First-principles data

ordered OsTe0.75Se1.25 (Pm) by r²SCAN+rVV10 -> conventional cell volume (12 atoms) 241.4 Å³
lithium zinc thiophosphate (P-42c) by r²SCAN+rVV10 -> conventional cell volume (Z = 2) 288.8 Å³, volume per atom 20.63 Å³
KY2NbO6 (C2/m) by MACE-MPA-0 (machine-learned potential) -> conventional cell volume (Z = 4) 582.0 Å³
TaNbS4 (P-3m1) by r²SCAN+D3(BJ) -> conventional cell volume 230.4 Å³, number of formula units Z 2, volume per atom 19.20 Å³
MgHfAu4Zn2 (P4/mmm) by DFT-r2SCAN -> conventional cell volume (8 atoms) 136.7 Å³
tin monoxide (Pmn21) by DFT (LDA) (remark: doubtful: it relaxed to a cell whose proportions differ from the given one's by over 8%) -> conventional cell volume (4 atoms) 68.15 Å³, volume per atom 17.04 Å³
Pt4NiAu (P4/mmm) by MACE-MPA-0 (machine-learned potential) -> conventional cell volume (Z = 1) 91.96 Å³
zirconium germanate (I-4m2) by DFT-r2SCAN -> conventional cell volume (Z = 2) 149.3 Å³, volume per atom 12.44 Å³